Calculated properties

tetragonal MgNiP (I4/mmm, no. 139) was studied in HSE (remark: doubtful: it includes the strain energy of another functional's geometry), where its ΔH_f equals -0.66 eV atom⁻¹.
Within r²SCAN, triclinic GaInN4Zn3 (P1, no. 1) is found to have a ΔH_f of -0.14 eV atom⁻¹.
Within r²SCAN, cubic CaIn2Mg (Fm-3m, no. 225) is found to have a ΔH_f of -0.38 eV atom⁻¹.
Within TPSS, hexagonal GeNiSc (P63mc, no. 186) (remark: doubtful: it includes the strain energy of another functional's geometry) is found to have a ΔH_f of -0.79 eV atom⁻¹.
β-CN2Sr was studied in r²SCAN, where its ΔH_f equals -0.98 eV atom⁻¹. In the lab, CN2Sr (phase not stated) shows a formation enthalpy of -72.5 kcal/mol, or -0.786 eV/atom (298 K).
rhombohedral CuMg4Rh3 (R-3m, no. 166) was studied in optB88-vdW, where its ΔH_f equals -0.47 eV atom⁻¹.
Within r²SCAN, tetragonal CoFeSi2Y2 (P-4m2, no. 115) is found to have a ΔH_f of -0.63 eV atom⁻¹.
Within GGA-PBEsol, Y2CuGe6 (Amm2) is found to have a ΔH_f of -0.50 eV atom⁻¹.